Simulation summary

[r2SCAN meta-GGA] Sr2AlRuO6 in Fm-3m: B/G = 1.61, speed of sound (longitudinal) = 7.64 km/s, shear-wave speed cs = 4.45 km/s, Debye-averaged speed of sound = 4.94 km/s, Debye temperature (ΘD) = 653 K, amorphous limit of the lattice thermal conductivity = 1.8 W/mK
[r2SCAN+U] CaMn2O4 in Fddd: hole effective mass along c = 1.4 mₑ, hole effective mass along [100] = 3.8 mₑ, hole eff. mass (b direction) = 4.5 mₑ
[HSE06 hybrid DFT] MgBeSi2P4 in I-4, C on the P site (CP) (remark: further charges may be stable): (0/+) CTL above the VBM = 0.09 eV, (0/+) CTL below the CBM = 1.89 eV, (-/0) CTL above the VBM = 0.25 eV, (-/0) CTL below the CBM = 1.72 eV
[r2SCAN+rVV10] Na2YInBr6 in R3: in-plane (ab) electron effective mass = 2.4 mₑ, electron effective mass along the c axis = 3.1 mₑ
[HSE06 hybrid DFT] Ag3SbSe2S2 in C2, W on the Sb site (WSb) (remark: further charges may be stable): (0/+) CTL above the VBM = 1.06 eV, (0/+) CTL below the CBM = 0.02 eV
[HSE06 hybrid DFT] NiCo3O8 in C2/m: maximum absolute site-projected moment within Co spheres = 1.05 Bohr magnetons
[r2SCAN+rVV10] C13H16N2S in P-1: modulus of rigidity = 5.2 GPa, Young modulus = 13.3 GPa, Poisson's ratio ν = 0.29, calculated density = 1.29 g cm⁻³, inverse volume compressibility = 10.5 GPa, universal anisotropy index A^U = 1.5
[r2SCAN+rVV10 with HSE06 band edges] hexagonal gallium(II) sulfide, Br on the S site (BrS): (0/+) CTL above the VBM = 1.65 eV, (0/+) CTL below the CBM = 0.75 eV, (-/0) CTL above the VBM = 1.86 eV, (-/0) CTL below the CBM = 0.54 eV
[DFT (PBEsol)] C15 TaV2 in Fd-3m, Bi on the Ta site (Bi_Ta), 25% Bi: DOS near EF (about ±0.4 eV) = 1.047 states/eV per atom
[HSE06 with spin–orbit coupling] MgS/ZnCdS (Zn content 50%), pseudomorphic on Zn0.6875Mg0.3125Se(001): conduction band offset Ec(Zn0.5Cd0.5S) − Ec(MgS) = -1.033 eV, valence band offset Ev(MgS) − Ev(Zn0.5Cd0.5S) = -0.932 eV, calculated band gap Eg of MgS = 4.432 eV, calculated band gap Eg of Zn0.5Cd0.5S = 2.466 eV
[r2SCAN+rVV10] rhombohedral LaAlO3(11-20) with a V8N(100) overlayer: minimum atom–atom distance between film and substrate = 1.97 Å, interfacial dipole = 1.52 eV
[r2SCAN meta-GGA] interface between ScIr and CdS(000-1): interface energy per unit area = -0.13 J/m²
[r2SCAN with spin–orbit coupling] TbP (terbium phosphide) in Fm-3m, mobile holes (h⁺) (remark: The undoped crystal's own electrons and holes change the coefficient by 10 μV/K or more up to 10²⁰ per cm³ at 300 K, up to 10²¹ at 600 K and up to 10²¹ at 900 K, and the second set's often at heavier doping and lower temperature too. Those values, of which some even have their sign reversed, hang on the overlap, and on giving electrons and holes the same relaxation time. r2SCAN can close a real gap. In the DFT code and without spin-orbit coupling, HSE06 gives these bands no gap): Seebeck coefficient at 600 K and a carrier concentration of 1e+18 cm⁻³ = -8 μV/K, Seebeck coefficient at 600 K and a carrier concentration of 1e+19 cm⁻³ = -8 μV/K, Seebeck coefficient at 600 K and a carrier concentration of 1e+20 cm⁻³ = -5 μV/K, Seebeck coefficient at 600 K and a carrier concentration of 1e+21 cm⁻³ = 22 μV/K
[r2SCAN+rVV10] GaHfNI in Cmcm: polarization-dependent reflectance difference (633 nm) = 34 points
[r2SCAN meta-GGA] Ce2Rh2Ga in C2/c: formation energy from the elements = -0.83 eV/atom
[r2SCAN+rVV10] Sr3Cu2O4Br2 in I4/mmm: in-plane (ab) electron effective mass = 0.64 mₑ